First-principles data

[HSE06] monoclinic RuAsSe in P21: conventional cell volume (12 atoms) = 207.6 Å³, volume per atom = 17.30 Å³
[r2SCAN] Cs4NiPdSbP3 in P21/m: conventional cell volume = 664.6 Å³, number of atoms in the cell = 20